Simulation summary

Task: estimate the r2SCAN+D3(BJ) result for InSe (F-43m).
Answer: unit cell volume (Z = 4) 271.7 Å³

Q: What does DFT (r2SCAN) give for tetragonal MgPd (#123)?
A: The unit cell volume (2 atoms) is 31.34 Å³.